Calculated properties

β-Ga2O3 (space group C2/m), silicon–magnesium complex (Si_Ga–Mg_Ga)
functional: HSE06 hybrid DFT
remark: shallow levels aren't counted
highest stable charge: 1 e
lowest stable charge: 0 e

wurtzite GaN (space group P63mc), B on Ga's site next to interstitial Be
functional: HSE06 hybrid DFT
remark: shallow levels aren't counted
highest stable charge: 2 e
lowest stable charge: 0 e

Si, fluorine–tellurium complex (F_i–Te_Si)
functional: HSE06 hybrid DFT
remark: shallow levels aren't counted
highest stable charge: 1 e
lowest stable charge: 0 e

BN (space group F-43m), Be on B's site next to Be on B's site
functional: HSE06 hybrid DFT
remark: a level of Be_B–Be_B(0) may be missing; shallow levels aren't counted
highest stable charge: 0 e

HfO4Zr (space group Pc), magnesium–magnesium complex (Mg_Hf–Mg_Hf), modeled as an ordered alloy
functional: HSE06 hybrid DFT
remark: the host may rearrange around Mg_Hf–Mg_Hf(0); shallow levels aren't counted
highest stable charge: 0 e

α-Al2O3 (space group R-3c), vacancy–fluorine complex (V_O–F_O)
functional: HSE06 hybrid DFT
remark: shallow levels aren't counted
highest stable charge: 3 e

InGaZnO4 (space group P2/m), Al on Ga's site next to a vacancy of O, an ordered alloy
functional: HSE06 hybrid DFT
remark: shallow levels aren't counted
highest stable charge: 2 e
lowest stable charge: 0 e

HfO2 (space group Pca2_1), fluorine substituting for oxygen (F_O)
functional: HSE06 hybrid DFT
remark: shallow levels aren't counted
highest stable charge: 1 e
lowest stable charge: -1 e

α-quartz GeO2, hafnium–hafnium complex (Hf_Ge–Hf_Ge)
functional: HSE06 hybrid DFT
remark: shallow levels aren't counted
highest stable charge: 1 e
lowest stable charge: 0 e

rutile O2Ti, vacancy–fluorine complex (V_O–F_O)
functional: HSE06 hybrid DFT
remark: sensitive to the host's soft mode; F_O–v_O(+3) may not be converged; shallow levels aren't counted
highest stable charge: 3 e